{"compound": "CsKMo3O10", "space_group": "P-1", "method": "r²SCAN", "nearest-neighbour Mo–O distance [Å]": 1.71, "nearest-neighbour K–O distance [Å]": 2.66, "nearest-neighbour Cs–O distance [Å]": 3.04}
{"compound": "Cu₃CdTi₄O₁₂", "space_group": "Im-3", "system": "r2SCAN+D3 geometry", "method": "HSE06", "remark": "on the structure from r²SCAN+D3, of the electrons alone, at long wavelengths", "refr. index": 2.45, "n_max − n_min": 0.000}
{"compound": "Ba₂MgH₆", "space_group": "P-3m1", "method": "r²SCAN", "average Bader charge of Ba [e]": 1.42, "average Bader charge of Mg [e]": 1.65, "average Bader charge of H [e]": -0.75}
{"compound": "hafnium zirconium oxide glass (Zr/(Hf+Zr) = 0.37)", "method": "r2SCAN+rVV10", "remark": "a learned potential made the glass; this method failed its lab check; its conductivities tend to be low", "κAF at room temperature [W/(m K)]": 0.910, "Dth at room temperature [mm²/s]": 0.358}
{"compound": "Ba2HgF8", "space_group": "Immm", "method": "r²SCAN", "ρ × λ (worst axis) [×10⁻¹⁶ Ω m²]": 671, "transport spin polarization [%]": 80}
{"compound": "U₂Co₂Al", "space_group": "P4/mbm", "method": "r²SCAN", "shear modulus of elasticity [GPa]": 33, "E [GPa]": 91}
{"compound": "Cu₂MgGeTe₄", "space_group": "I-42m", "method": "r2SCAN + spin-orbit coupling", "remark": "The undoped crystal's own electrons and holes change the coefficient by 10 μV/K or more up to 10¹⁸ per cm³ at 300 K, up to 10¹⁹ at 600 K and up to 10²⁰ at 900 K, and the second set's often at heavier doping and lower temperature too. Those values hang on the gap, and on giving electrons and holes the same relaxation time. r2SCAN usually makes a gap too narrow. HSE06 gives these bands a gap of 0.71 eV", "intrinsic S at room temperature (DOS scattering model) [μV/K]": -99, "intrinsic S at T = 600 K (DOS scattering model) [μV/K]": -49, "intrinsic S at T = 900 K (DOS scattering model) [μV/K]": -9}
{"compound": "CaLa₂O₄", "space_group": "Pnma", "system": "conduction-band electrons", "method": "r2SCAN + spin-orbit coupling", "(S²σ/τ)_max at T = 600 K [×10¹⁰ W/(m K² s)]": 12, "(S²σ/τ)_max at T = 900 K [×10¹⁰ W/(m K² s)]": 17}
{"compound": "ZrMoN", "space_group": "P4/nmm", "method": "MACE-MPA-0 (machine-learned potential)", "cell volume per atom [A^3/atom]": 13.6}
{"compound": "AlAs(110) deposited on KNbO₃(010)", "method": "r2SCAN+rVV10", "separation work [J/m^2]": 1.34, "shortest interatomic distance across the interface [Å]": 1.83, "interface dipole potential step ΔV [eV]": 1.54}
{"compound": "Y₂Ni₂Te", "space_group": "P-6m2", "method": "r²SCAN", "magnitude of the spin contribution to the nickel magnetic moment in the presence of SOC [Bohr magnetons]": 0.42, "total spin mag. moment incl. SO coupling [μB per formula unit]": 1.03}
{"compound": "Ca₆O₅F", "space_group": "C2/m", "method": "r²SCAN", "lightness (L*)": 11, "CIELAB a*": 31, "colour coordinate b*": -12, "CIELAB chroma C*": 33}
{"compound": "InGa₆P₇", "space_group": "Imm2", "system": "+1.6% (001) biaxial strain", "method": "PBEsol", "lowest zone-center optical phonon frequency (negative if imaginary) [cm-1]": 59.08, "average high-frequency dielectric constant": 10.99, "static refractive index n(0) averaged over directions": 3.316}
{"compound": "Ra₂OIF", "space_group": "C2/m", "method": "r2SCAN+rVV10", "mh* along b [m_0]": 1.8}
{"compound": "MgNiO₂", "space_group": "Pmmm", "system": "under uniaxial strain of -4.5% in the [001] direction", "method": "mBJ", "magnetization M [μB/atom]": 0.00}
{"compound": "(102) Al₄GeSb₂Te surface", "space_group": "I-42m", "method": "r2SCAN+rVV10", "surface ionization potential [eV]": 5.12}
{"compound": "Sc4AgAuGa2", "space_group": "R-3m", "method": "r²SCAN", "C11 [GPa]": 161, "C12 [GPa]": 65.6, "C13 [GPa]": 55.1, "C33 [GPa]": 171, "C44 [GPa]": 37.4, "C14 [GPa]": -14.1}
{"compound": "Sc₃Hf₄Zr", "space_group": "Pmm2", "method": "r²SCAN", "bare intraband plasma frequency ħω_p [eV]": 3.05, "minimum principal-axis bare plasma energy ħω_p,min [eV]": 2.41, "lowest volume plasmon energy Ep [eV]": 7.13, "solar energy absorption of an opaque layer [%]": 45, "daylight transmittance of a 10 nm film [%]": 21, "hyperbolic window width [eV]": 0.00}
{"compound": "Rb₃ErTm₂Te₆", "space_group": "C2/m", "method": "HSE06", "remark": "4f levels left out", "theoretical band-gap energy [eV]": 1.99}
{"compound": "Ga₅In₃As₈", "space_group": "P3m1", "method": "PBEsol", "remark": "without LO-TO splitting", "highest-frequency Γ mode without LO–TO splitting [cm-1]": 260}
{"compound": "tricopper silicide", "space_group": "Pmm2", "method": "r²SCAN", "reflectance (λ = 450 nm) [%]": 57, "reflectance (λ = 550 nm) [%]": 66, "reflectance (λ = 633 nm) [%]": 73, "reflectance (λ = 650 nm) [%]": 73}
{"compound": "Cu₂Ga₂Te₃Se", "space_group": "C2", "method": "r2SCAN+rVV10", "phonon free energy Fph(50 K) [meV/atom]": 25, "phonon free energy Fph(100 K) [meV/atom]": 19, "phonon free energy Fph(200 K) [meV/atom]": -4, "phonon free energy Fph(298 K) [meV/atom]": -39, "phonon free energy Fph(600 K) [meV/atom]": -190, "phonon free energy Fph(1000 K) [meV/atom]": -450}
{"compound": "NiRh₂", "space_group": "Immm", "method": "r²SCAN", "site-resolved magnetic moment (Ni) [Bohr magnetons]": 0.82, "site-resolved magnetic moment (Rh) [Bohr magnetons]": 0.48}
{"compound": "RaLa₂Br₈", "space_group": "C2/m", "method": "r2SCAN+rVV10", "Ra-site Vzz [×10²¹ V/m²]": 13.6, "ηQ(Ra)": 0.51, "La-site Vzz [×10²¹ V/m²]": 6.04, "ηQ(La)": 0.06, "modulus of the lanthanum nuclear quadrupole coupling e²Qq/h [MHz]": 30.1, "highest ν_NQR(La) [MHz]": 6.45}